First-principles data

When the Al–Si antisite pair in Al<sub>2</sub>SiS (I-42d) (charge: 0) is calculated with DFT (r2SCAN), the energy to exchange two nearby atoms is 2.50 eV.

We ran hybrid DFT (HSE06) on nickel(II) aluminate (NiAl<sub>2</sub>O<sub>4</sub>) (Imma) and found that its theoretical least direct gap is 4.03 eV.

We ran r2SCAN+U on CaMnO<sub>2</sub> (P2<sub>1</sub>/m) and found that its energy above hull is 23 meV/atom and its density is 4.28 g/cm³.

We ran hybrid DFT (HSE06) on AmMoN<sub>3</sub> (C2/c) and found that its theoretical band gap is 1.36 eV.

We ran r2SCAN+rVV10 on Ti2N2BrCl (Pmm2) and found that its layer spacing in the crystal is 8.07 Å and its shortest contact between layers is 3.75 Å.

We ran rVV10 on C<sub>4</sub>H<sub>6</sub>N<sub>6</sub>S<sub>3</sub> (C2/c) and found that its hole mass (harmonic mean over directions) is 1.936 m_e.

When Sr<sub>2</sub>Ir<sub>3</sub>InGa<sub>4</sub> (P-4m2) is calculated with DFT (r2SCAN), the interband ε2 (0.5 eV) is 65, the interband ε2 (0.75 eV) is 58, the interband ε2 (1 eV) is 37, the interband ε2 (1.25 eV) is 27, the interband ε2 (1.5 eV) is 24 and the interband ε2 (2 eV) is 18.

We ran DFT (r2SCAN) on Na<sub>2</sub>Cu<sub>2</sub>B<sub>12</sub>O<sub>21</sub> (C2/c) and found that its elastic constant (C46) is 5.0 GPa.

We ran r2SCAN+rVV10 on InVTe<sub>2</sub>O<sub>8</sub> (P2<sub>1</sub>/c) and found that its bulk over shear modulus is 1.54, its longitudinal sound speed is 4.15 km/s, its transverse sound speed is 2.45 km/s, its mean sound speed is 2.71 km/s, its Debye temperature is 336 K and its minimum lattice thermal conductivity is 0.87 W/(m K).

When SrPd<sub>3</sub>Ag<sub>9</sub> (C2/m) is calculated with DFT (r2SCAN), the states at the Fermi level is 0.30 per eV per atom.

When a-SrO in contact with InAlAs<sub>2</sub> is calculated with r2SCAN with hybrid band edges (remark: a learned potential made the glass; this method failed its lab check), the electron barrier is 1.174 eV and the hole barrier is 1.589 eV.

We ran r2SCAN+rVV10 on BaHfSe<sub>2</sub>S (P4/mmm) and found that its hole mass (in the ab plane) is 0.78 m_e and its hole mass (along c) is 0.95 m_e.

When HgCdSe<sub>2</sub> (Pmn2<sub>1</sub>) is calculated with r2SCAN+rVV10, the energy above hull is 16 meV/atom, the cohesive energy is 2.34 eV/atom, the density is 6.81 g/cm³ and the formation energy with spin-orbit coupling is -0.479 eV/atom.

We ran r2SCAN+rVV10 with HSE06 band edges on Pnma Sr3SiO(010) on Pca21 ZrO2(100) and found that its valence offset (film less substrate) is 5.04 eV and its conduction offset (film less substrate) is 0.22 eV.

We ran r2SCAN+rVV10 on a film of PdGe(101) [Pnma] on Ba<sub>4</sub>As<sub>2</sub>O(110) [I4/mmm] (remark: this method failed a lab check: work of separation) and found that its work of separation is 1.10 J/m².

We ran DFT (r2SCAN) on Ni<sub>2</sub>RhAu (P4/mmm) and found that its nearest neighbours (Ni–Rh) is 2.56 Å and its nearest neighbours (Ni–Au) is 2.71 Å.

When BaEu<sub>2</sub>Cu<sub>6</sub>Al<sub>3</sub> (C2/m) ((010) in-plane biaxial strain of +1.2%) is calculated with hybrid DFT (HSE06), the density of states within about 0.4 eV of the Fermi level is 0.424 states/eV per atom, the spin polarisation near the Fermi level is -0.24 % and the largest spin moment on one atom is 6.969 μB.

We ran DFT (LDA) on Rb<sub>2</sub>ZnH<sub>4</sub> (I4/mmm) and found that its theoretical smallest direct gap is 1.984 eV.

When S<sub>N</sub> in Si<sub>2</sub>(CN<sub>2</sub>)N<sub>2</sub> (Aea2) (site multiplicity 8, Wyckoff letter b, coordinates 0.03, 0.09, 0.06) is calculated with r2SCAN with HSE06 band edges, the emission width at 300 K (electron capture at charge +1) is 0.91 eV.

When MgPt(BO<sub>3</sub>)<sub>2</sub> (R-3) is calculated with hybrid DFT (HSE06), the electronic permittivity is 4.03, the refractive index is 2.01, the birefringence is 0.278, the reflectance below the gap is 0.112 and the electronic polarisability is 11.1 Å³ per formula unit.

We ran DD-r2SCANH on C16H22O8 (P-1) (at 3 GPa) and found that its theoretical smallest direct gap is 5.299 eV.

When O<sub>i</sub> in SrCu<sub>2</sub>O<sub>2</sub> (I4<sub>1</sub>/amd) (at the defect's most favorable μ limit) is calculated with r2SCAN with HSE06 band edges, the formation energy with Fermi level at valence band top (charge -1) is 2.77 eV and the formation energy with Fermi level at valence band top (charge -2) is 5.38 eV.

We ran DFT (r2SCAN) on dicalcium stannate (Ca<sub>2</sub>SnO<sub>4</sub>) (Imma) and found that its isochoric specific heat at 298 K is 0.528 J/(g K).

We ran r2SCAN+rVV10 on aminosuccinic acid (C<sub>4</sub>H<sub>7</sub>NO<sub>4</sub>) (C2/c) and found that its electrons per atom (filled shells, N 2p) is 4.0 and its band centre from the valence band top (filled shells, N 2p) is -6.80 eV.